AlRhZrO5 (aluminum rhodium zirconium oxide) in P2_1/c by DFT-r2SCAN → formation energy -2.68 eV/atom
rhombohedral lanthanum aluminium oxide by BEEF-vdW → formation energy -3.33 eV/atom; vs measured: formation enthalpy = -1801.6 kJ/mol, or -3.7345 eV/atom (perovskite, 298 K)
La3Al2Si3 (lanthanum aluminum silicide) in Cmcm by DFT-r2SCAN → formation energy -0.67 eV/atom
intermetallic Ca8AgPd3 in P422 by MACE-MPA-0 (machine-learned potential) → formation energy -0.47 eV/atom
Hf3TiPd12 in P-3m1 by DFT-HSE06 → formation energy -0.97 eV/atom
ordered WSnS2.5Se1.5 in P3m1 by DFT-HSE06 (remark: doubtful: it includes the strain energy of another functional's geometry) → formation energy -0.29 eV/atom
ordered Ga0.5Al0.5Ge2As in R3m by r2SCAN+rVV10 → formation energy -0.23 eV/atom
hexagonal LiO in P63/mmc, started as P63/mmc by DFT-HSE06 (remark: doubtful: it includes the strain energy of another functional's geometry) → formation energy -1.47 eV/atom; vs measured: formation enthalpy = -634.3 kJ/mol for Li2O2, or -1.644 eV/atom (298.15 K)
MoPbO4 in P213 by DFT-r2SCAN → formation energy -1.95 eV/atom; vs measured: MoPbO4 (wulfenite, I41/a): formation enthalpy = -1051.9 kJ/mol, or -1.817 eV/atom (298.15 K)
CaY2Ag2Au in I4mm by optB86b-vdW (remark: doubtful: it includes the strain energy of another functional's geometry) → formation energy -0.53 eV/atom
CsMgAlF6 (cesium magnesium aluminum fluoride) in Imma by DFT-r2SCAN → formation energy -3.76 eV/atom
Er2Rh3Si (erbium rhodium silicide) in R-3m by DFT-PBEsol → formation energy -1.03 eV/atom
NaAlSe2 (sodium aluminum selenide) in R3m by PET-OMat-S (machine-learned potential) → formation energy -0.98 eV/atom
BaTiAs2O8 in C2/m by SCAN (remark: doubtful: it includes the strain energy of another functional's geometry) → formation energy -2.34 eV/atom
SrCuAtO6 in P312 by DFT-r2SCAN → formation energy -1.02 eV/atom
intermetallic La2AgZn16 in R3m by DFT-r2SCAN → formation energy -0.29 eV/atom
TaSnSSe3 in P3m1 by r2SCAN+D3(BJ) → formation energy -0.56 eV/atom
SrZnGe2O6 in R-3 by MACE-MPA-0 (machine-learned potential) → formation energy -2.04 eV/atom
Sr4Te3 (strontium telluride) in Pm-3m by rev-vdW-DF2 → formation energy -1.44 eV/atom
CClN in R3m by r2SCAN+D3(BJ) → formation energy 0.29 eV/atom
BaGa2In2O7 in R32 by DFT-PBEsol → formation energy -1.72 eV/atom
Ga4GeSb2Te in I-42m by N12 (remark: doubtful: it includes the strain energy of another functional's geometry) → formation energy -0.15 eV/atom
RbLi2(IO3)3 in P2_1/c by DFT-r2SCAN → formation energy -1.01 eV/atom
NaSrSnNbO6 in P2_1 by r2SCAN+rVV10 → formation energy -2.68 eV/atom